DFT results

* HgXe35 (P-6m2): rev-vdW-DF2 volume of the unit cell (36 atoms) 2143 Å³
* Ca$_{2}$O$_{6}$PdZr (No. 225): r2SCAN meta-GGA volume of the unit cell 504.6 Å³, number of atoms in the cell 40, volume per atom 12.62 Å³
* Al$_{2}$SiTi (No. 51): r2SCAN meta-GGA volume of the unit cell 121.4 Å³, number of formula units Z 2, volume per atom 15.18 Å³
* Al$_{7}$As$_{4}$GaP$_{3}$Sb (No. 6): DFT (PBEsol) volume of the unit cell 361.5 Å³, number of formula units Z 1
* O$_{6}$PbSnTiZr (No. 44): DFT (PBEsol) volume of the unit cell 267.2 Å³, number of atoms in the cell 20
* In2Ga4PBi5 (P3m1): HISS volume of the unit cell (Z = 1) 374.1 Å³
* LuMgN$_{5}$O$_{15}$ (No. 1): HSE06 hybrid DFT volume of the unit cell (Z = 1) 350.2 Å³
* BrI$_{2}$Li$_{3}$ (No. 139): DFT (PBEsol) volume of the unit cell (Z = 2) 287.6 Å³
* Co$_{3}$Pt$_{2}$W$_{3}$ (No. 25): DFT (PBEsol) volume of the unit cell (8 atoms) 110.7 Å³, volume per atom 13.83 Å³
* GeLi$_{2}$Zn (No. 216): r2SCANh volume of the unit cell 225.8 Å³, number of formula units Z 4
* TaPt2 (Immm): DFT-LDA volume of the unit cell 92.14 Å³, number of atoms in the cell 6
* Zr5Ge4 (Pnma): r2SCAN meta-GGA volume of the unit cell (36 atoms) 697.0 Å³
* AuCZr$_{2}$ (No. 166): DFT (PBEsol) volume of the unit cell (hexagonal axes, 12 atoms) 199.2 Å³
* MoN$_{4}$RuTi$_{2}$ (No. 187): HISS volume of the unit cell (Z = 1) 76.77 Å³, volume per atom 9.596 Å³
* Rb2RhU3O12 (R-3m): r2SCAN meta-GGA volume of the unit cell (hexagonal axes) 955.8 Å³, number of formula units Z 3
* Nb3MoRu (Cmcm): r2SCAN meta-GGA volume of the unit cell (20 atoms) 331.5 Å³, volume per atom 16.57 Å³